KH2AsO4 (Cc) by r²SCAN+rVV10 → magnetic moment 0.00 μB/formula unit
InSn4Te5 (R-3m) by r²SCAN+rVV10 → net magnetic moment 0.00 μB/formula unit
Ta₂V₂Ni₂C (I4̄m2, no. 119) by GGA-PBE → magnetic moment 0.00 μB/formula unit
PuSi2 (P6/mmm) by rMS-RPBEl (remark: not the ground state) → magnetic moment per formula unit 5.49 μB
Mo3Zn2N (P4132) by revTPSS → net magnetic moment 0.00 μB per formula unit
MgMnScO₄ (Cm, no. 8) by r²SCAN+U (remark: the magnetic order is undecided) → net moment 4.00 μB/formula unit
Sr₅W₂N₇ (P1̄, no. 2) by r²SCAN → net moment 0.00 μB/formula unit
Sc2PoO2 (I4/mmm) by r²SCAN+rVV10 → total magnetic moment 0.00 μB/formula unit